marcasite-type RuP2 by r²SCAN+rVV10 → cell volume V 86.94 Å³, number of atoms in the cell 6, volume per atom 14.49 Å³
Rh5Pt4 (space group I4/mmm) by r2SCAN meta-GGA → cell volume V 260.3 Å³, number of formula units Z 2, volume per atom 14.46 Å³
monoclinic Co2 Cu1 Zr2 (space group C2/c) by EAM (force field) (remark: doubtful: it relaxed to a cell whose proportions differ from the given one's by over 8%) → unit cell volume (20 atoms) 299.2 Å³
orthorhombic In1 Na3 O2 (space group Pmmm) by r2SCAN meta-GGA → volume of the conventional unit cell (6 atoms) 102.1 Å³, volume per atom 17.02 Å³
TiNbPtAl5 (space group Pmm2) by r²SCAN+rVV10 → cell volume (Z = 1) 124.2 Å³, volume per atom 15.53 Å³
B1 AgCl by PET-OMat-S (machine-learned potential) → volume of the unit cell 175.9 Å³, number of formula units Z 4
cubic Ge1 Zn2 (space group Fm-3m) by DFT (PBEsol) → cell volume 209.8 Å³, number of atoms in the cell 12, volume per atom 17.48 Å³
La3SnP4 (space group Pm-3m) by DFT (PBEsol) → volume of the unit cell 207.0 Å³, number of formula units Z 1
BaGa2Se4 (space group Cccm) by HSE06 hybrid DFT → conventional cell volume 828.8 Å³, number of atoms in the cell 28, volume per atom 29.60 Å³
monoclinic Ba2 O8 V2 Zn1 (space group P2_1/c) by SCAN → unit cell volume 785.2 Å³, number of atoms in the cell 52, volume per atom 15.10 Å³
tetragonal Bi5 Ni2 Sc1 Y2 (space group P-4m2) by r²SCAN+rVV10 → volume of the conventional unit cell 983.6 Å³, number of atoms in the cell 40
trigonal Ag1 Au1 Cu3 In4 Pd3 (space group P3m1) by DFT (PBEsol) → unit cell volume 194.2 Å³, number of atoms in the cell 12
orthorhombic Au1 Bi1 Cr2 O6 (space group Pmm2) by DFT (PBEsol) → cell volume V 120.7 Å³, number of formula units Z 1
CsCl-type MgAu by r2SCAN meta-GGA → cell volume V 34.87 Å³, number of atoms in the cell 2
tetragonal Ag5 Ca1 Ga1 (space group I-4m2) by r2SCAN meta-GGA → unit-cell volume 267.6 Å³, number of atoms in the cell 14, volume per atom 19.12 Å³
orthorhombic Au4 Hf1 Ti3 (space group Fmm2) by MACE-MPA-0 (machine-learned potential) → volume of the conventional unit cell 567.3 Å³, number of atoms in the cell 32
PtSeTe (space group P-3m1) by rVV10 → conventional cell volume 143.7 Å³, number of atoms in the cell 6
orthorhombic La6 N6 Ni4 P1 Sb3 (space group Amm2) by HSE06 hybrid DFT → volume of the conventional unit cell (Z = 2) 698.6 Å³, volume per atom 17.47 Å³
trigonal Cu2 Ga1 In1 O4 (space group P-3m1) by SevenNet-0+D3(BJ) (machine-learned potential) → unit cell volume 99.92 Å³, number of atoms in the cell 8
Ge3N4 (space group I-43d) by DFT (PBE) → unit cell volume (Z = 4) 331.1 Å³, volume per atom 11.82 Å³
rhombohedral Al1 In4 N5 (space group R3m) by DFT (PBEsol) → unit cell volume (hexagonal axes) 433.8 Å³, number of atoms in the cell 30
chalcopyrite ZnGeP2 (space group I-42d) by DFT-LDA → volume of the unit cell (Z = 4) 306.9 Å³, volume per atom 19.18 Å³
rhombohedral Ga1 S1 (space group R3m) by rev-vdW-DF2 → unit cell volume (hexagonal axes, 12 atoms) 261.9 Å³
In2Te3 (space group Imm2) by MS2 → unit cell volume (10 atoms) 362.7 Å³